Calculated properties

## RbBe2PuCl8 [R-3]
r2SCAN+rVV10 shifted to the HSE06 gap results
E$_{onset}$ (direct absorption, α = 1/μm): 4.91 eV
calculated E$_{onset}$ − E$_{g}$: 1.28 eV
E$_{onset}$ (direct absorption, α = 10/μm): 6.17 eV
optical absorption coefficient for vertical transitions at a wavelength of 589 nm: 0.00 per μm
theoretical maximum power conversion efficiency of a 0.5 μm thick solar cell from direct absorption: 0.1 %

## CaSiO$_{3}$ [C2/c], (11$\bar{1}$) face
r2SCAN results
E$_{surf}$: 0.8 J m-2

## Ba2ScPuO6 [Fm-3m]
r2SCAN+U results
Pu 5f orbital occupancy per atom: 4.7
VBM-referenced center of mass of the occupied Pu 5f partial DOS: -1.70 eV
O 2p orbital occupancy per atom: 4.9
VBM-referenced center of mass of the occupied O 2p partial DOS: -2.17 eV

## ScIrGa4Al [P4/mmm]
r2SCAN results
nearest-neighbour bond length d(Ir–Ga): 2.52 angstrom
nearest-neighbour bond length d(Ga–Al): 2.87 angstrom
nearest-neighbour bond length d(Sc–Ga): 2.87 angstrom